formula; symmetry; case; functional; remark; result
rock salt ZnTe; Fm-3m, cubic; -; DFT-PBEsol; -; "DOS near EF (about ±0.4 eV) 0.459 states/eV per atom; ΔE relative to the WZ phase 227.3 meV atom⁻¹"
Cd2SSe; R-3m; I substituting for Se, 1 in 7; DFT-PBE; -; DOS near EF (about ±0.4 eV) 0.077 states/eV per atom
PbSi4Ge5; Cm, monoclinic; V_Ge^× defect (site 4 of 5), 30-atom supercell; LAK; -; DOS near EF (about ±0.4 eV) 0.195 states/eV per atom
SnAl3; I4/mmm, tetragonal; -; rSCAN; -; DOS near EF (about ±0.4 eV) 0.406 states/eV per atom
face-centered cubic Pd; -; -; PW91; doubtful; DOS near EF (about ±0.4 eV) 1.593 states/eV per atom
Ta5Hf3Si8; Pm, monoclinic; -; SCAN; -; DOS near EF (about ±0.4 eV) 0.450 states/eV per atom
TaMoS3Se; P3m1, trigonal; As_Se defect, substitution level 1/4; DFT (LDA); doubtful; DOS near EF (about ±0.4 eV) 0.501 states/eV per atom
MoNbSe4; P-6m2, hexagonal; Sb_Se defect (next to 3 Mo), Sb doping level: 6.25%; optB88-vdW; doubtful; DOS near EF (about ±0.4 eV) 0.516 states/eV per atom
SnGe7; R3m, rhombohedral; V_Ge^× defect (site 1 of 7), 32-atom supercell; DFT-PBEsol; -; DOS near EF (about ±0.4 eV) 0.209 states/eV per atom
FeB-type TiSi; Pnma, orthorhombic; -; DFT-PBEsol; -; DOS near EF (about ±0.4 eV) 0.421 states/eV per atom
TaSiC2; P63mc; -; DFT-PBE; -; DOS near EF (about ±0.4 eV) 0.334 states/eV per atom
epsilon-Ag3Sn; Pmmn; Cd substituting for Ag (site 2 of 2), 1 in 24; DFT-r2SCAN; -; DOS near EF (about ±0.4 eV) 0.274 states/eV per atom
Al2NiTi3Hf3; Amm2, orthorhombic; -; DFT-PBE; -; DOS near EF (about ±0.4 eV) 1.012 states/eV per atom
Si2CGe; P3m1, trigonal; V_Ge^× defect, 36-atom supercell; DFT-PBE; -; DOS near EF (about ±0.4 eV) 0.176 states/eV per atom
MoRe3S4Te4; R3m; neutral Mo-on-Te antisite (next to 3 Re), 24-atom cell; PW91; -; DOS near EF (about ±0.4 eV) 0.297 states/eV per atom
Mo3NbS3Se2Te3; Pm, monoclinic; under uniaxial strain of +1.5% in the [100] direction; PBE+D3(BJ); doubtful; DOS near EF (about ±0.4 eV) 0.286 states/eV per atom
Ir3RhAl4; Im-3m; -; DFT-PBE; doubtful; DOS near EF (about ±0.4 eV) 0.276 states/eV per atom
Os2CsO6; I4_1/amd, tetragonal; Cl_O defect, substitution level 1/24; DFT-PBEsol; -; DOS near EF (about ±0.4 eV) 0.527 states/eV per atom
rock salt HfN; -; -; DFT-PBE; -; DOS near EF (about ±0.4 eV) 0.297 states/eV per atom
ZnNi2La; P6_3/mmc, hexagonal; +3% equibiaxial strain in (10-10); DFT-PBEsol; -; DOS near EF (about ±0.4 eV) 0.694 states/eV per atom
Hf2CN; P4/mmm, tetragonal; -; DFT-PBE; -; "DOS near EF (about ±0.4 eV) 0.218 states/eV per atom; formation energy referenced to the Fm-3m phases of HfC and HfN -67.61 meV atom⁻¹"
orthorhombic RuZrP; -; S_P defect, substitution level 1/8; DFT-PBEsol; -; DOS near EF (about ±0.4 eV) 0.533 states/eV per atom
SnWS2Se2; P3m1, trigonal; V_S^× defect (next to 3 W), 24-atom supercell; revPBE; -; DOS near EF (about ±0.4 eV) 0.342 states/eV per atom
CsCl-type YTl; Pm-3m; -; DFT-PBEsol; -; DOS near EF (about ±0.4 eV) 0.687 states/eV per atom
TiNb3Ta2C6; Pm, monoclinic; under uniaxial strain of -3.6% in the [010] direction; DFT-r2SCAN; -; "DOS near EF (about ±0.4 eV) 0.323 states/eV per atom; energy difference ΔE with respect to the unstrained lattice 25.43 meV atom⁻¹; tension-positive uniaxial stress -20.21 GPa"
Cr3V; Fm-3m, cubic; -; AM05; -; DOS near EF (about ±0.4 eV) 0.595 states/eV per atom
Ge3C; P2/m, monoclinic; -; DFT-PBE; -; DOS near EF (about ±0.4 eV) 0.188 states/eV per atom
Nb2CAl MAX phase; P63/mmc; -; DFT-r2SCAN; -; DOS near EF (about ±0.4 eV) 0.338 states/eV per atom
Ta2NbW3; Pm; -; r²SCAN+rVV10; -; DOS near EF (about ±0.4 eV) 0.667 states/eV per atom
Na5Rb; P-3m1, trigonal; -; DFT (LDA); -; DOS near EF (about ±0.4 eV) 0.543 states/eV per atom
PbSnSSe; P3m1, trigonal; superlattice with a 3 + 3 repeat; DFT-PBEsol; -; DOS near EF (about ±0.4 eV) 0.115 states/eV per atom
fluorite-type CoSi2; -; Cu_Co defect, substitution level 1/8; DFT-PBEsol; -; DOS near EF (about ±0.4 eV) 0.285 states/eV per atom